DFT results

formula & symmetry & functional & remark & ΔE$_{f}$ [eV/atom] \\
\hline
Ca$_{2}$ZrSnN$_{4}$ & #10 & HSE06 & doubtful: it includes the strain energy of another functional's geometry & -1.0 \\
Rb$_{2}$LiVCl$_{6}$ & #12 & r2SCAN+U & - & -2.0 \\
ScNbN2 & P-6m2 & BLYP & doubtful: it includes the strain energy of another functional's geometry & -1.7 \\
ScHf$_{2}$Ni$_{9}$ & #123 & r²SCAN & - & -0.5 \\
Zr$_{3}$NbO$_{8}$ & #215 & SCAN & - & -3.5 \\
YIr$_{2}$GeSi & #129 & r²SCAN & - & -1.0 \\
ScPd$_{3}$ & #194 & r²SCAN & - & -0.8 \\
Cu$_{2}$GaAlO$_{4}$ & #13 & HSE06 & - & -1.8 \\